{"compound": "tetragonal KN3", "space_group": "I4/mcm", "measured": "electronic permittivity = 2.3", "method": "r²SCAN", "optical permittivity ε_opt": 2.48}
{"compound": "monoclinic Li2CrF6", "space_group": "No. 14", "method": "r2SCAN+U and HSE06", "optical permittivity ε_opt": 2.42, "lattice contribution to the permittivity ε_latt": 5.01, "refraction index": 1.55, "linear birefringence": 0.023, "normal-incidence reflectance below the band gap": 0.047, "electronic contribution to the polarizability [Å³ per formula unit]": 7.03}
{"compound": "orthorhombic caesium metaphosphate (CsPO3)", "space_group": "No. 62", "method": "HSE06", "optical permittivity ε_opt": 2.27, "refraction index": 1.51, "linear birefringence": 0.013, "normal-incidence reflectance below the band gap": 0.041, "electronic contribution to the polarizability [Å³ per formula unit]": 7.05}
{"compound": "α-gallium(III) fluoride", "measured": "refractive index = 1.438 (at 589 nm)", "method": "HSE06", "optical permittivity ε_opt": 2.16, "refraction index": 1.47, "linear birefringence": 0.008, "normal-incidence reflectance below the band gap": 0.036, "electronic contribution to the polarizability [Å³ per formula unit]": 3.07}